Q: What does r²SCAN give for La3 Ni1 Zn1 (space group C2/m, no. 12)?
A: The NN Zn–Zn separation is 2.46 Å, the NN Ni–Ni separation is 2.70 Å, the minimum La–Ni interatomic distance is 2.90 Å and the NN La–La separation is 3.20 Å.

Q: What does r²SCAN+rVV10 give for Cl10 Cs4 O1 Ru2 (space group Pbca, no. 61)?
A: The minimum Ru–O interatomic distance is 1.78 Å, the minimum Ru–Cl interatomic distance is 2.36 Å and the minimum Cs–Cl interatomic distance is 3.44 Å.